Calculated properties

Calculations on Ba2CdH6 [Fm-3m] with hybrid DFT (HSE06) yield a unit cell volume (36 atoms) of 544.1 Å³.
With MACE-MPA-0 (machine-learned potential), we obtain for the lead zirconium titanium oxide Pb₂ZrTiO₆ [P4/mmm] a volume of the unit cell of 137.8 Å³ and a number of atoms in the cell of 10.